DFT results

Y2ScAlN4 (Cm) by GGA-PBE => cell volume V 197.7 Å³, number of atoms in the cell 16
nickeline (nickel monoarsenide) (P6_3/mmc) by SevenNet-0 (machine-learned potential) => cell volume V 57.77 Å³, number of atoms in the cell 4
In2GaSn (P4/mmm) by r²SCAN => cell volume V 98.68 Å³, number of formula units Z 1, volume per atom 24.67 Å³
CuInSnSe4 (I-4) by HSE => cell volume V 377.1 Å³, number of atoms in the cell 14